Computed values

Crystal & Space group & Theory & Direct optical absorption onset E_onset at 1 μm⁻¹ [eV] & Computed excess of the optical onset over the energy gap [eV] & Direct optical absorption onset E_onset at 10 μm⁻¹ [eV] & 589 nm absorption coefficient due to k-conserving transitions [per μm] & Ideal solar cell efficiency for a 0.5 μm thick absorber with direct absorption only [%] \\
\hline
monoclinic SnGeCl4 & C2/m & r2SCAN+rVV10 shifted to the HSE06 gap & 3.54 & 0.34 & 4.23 & 0.00 & 1.0 \\
C20H36N4O10 & P-1 & r2SCAN+rVV10 shifted to the HSE06 gap & 6.10 & 0.07 & 6.12 & 0.00 & 0.0 \\
rhombohedral BaZn3V2O10H2 & R-3m & r2SCAN shifted to the HSE06 gap & 4.84 & 0.18 & 5.16 & 0.00 & 0.0 \\
Ca2P2O7 & C2/m & r2SCAN shifted to the HSE06 gap & 7.83 & 0.66 & 8.67 & 0.00 & 0.0 \\
Ruddlesden–Popper TiLaLiO4 & - & r2SCAN shifted to the HSE06 gap & 4.20 & 0.17 & 5.11 & 0.00 & 0.0 \\
rhombohedral YTl2KBr6 & R3 & r2SCAN+rVV10 shifted to the HSE06 gap & 4.93 & 0.04 & 5.03 & 0.00 & 0.0 \\
monoclinic AgPO3 & P21/c & r2SCAN shifted to the HSE06 gap & 4.59 & 0.77 & 6.95 & 0.00 & 0.0 \\
monoclinic C14H16N2 & P21/c & r2SCAN+rVV10 shifted to the HSE06 gap & 4.04 & 0.02 & 4.15 & 0.00 & 0.0 \\
monoclinic C2S2Cl4 & P21/c & r2SCAN+rVV10 shifted to the HSE06 gap & 4.30 & 0.04 & 4.47 & 0.00 & 0.0 \\
monoclinic Pb4O8BP & P21/c & r2SCAN shifted to the HSE06 gap & 4.01 & 0.10 & 4.20 & 0.00 & 0.0 \\
orthorhombic PbO & Pmn21 & r2SCAN+rVV10 shifted to the HSE06 gap & 2.87 & 0.29 & 3.21 & 0.00 & 5.5 \\
monoclinic FeRb3O3 & C2/m & r2SCAN+U shifted to the HSE06 gap & 3.86 & 0.34 & 4.23 & 0.00 & 0.6 \\
HgNiF6 & R-3 & r2SCAN+U shifted to the HSE06 gap & 3.40 & 0.06 & 3.57 & 0.00 & 1.7 \\
orthorhombic BiAgSeF2 & Cmcm & r2SCAN shifted to the HSE06 gap & 3.18 & 0.53 & 3.52 & 0.00 & 2.9 \\
monoclinic PdP2O6 & C2/c & r2SCAN shifted to the HSE06 gap & 3.99 & 0.09 & 5.79 & 0.00 & 0.0 \\
C17H9ClO3 & P-1 & r2SCAN+rVV10 shifted to the HSE06 gap & 3.43 & 0.09 & 3.45 & 0.00 & 1.5 \\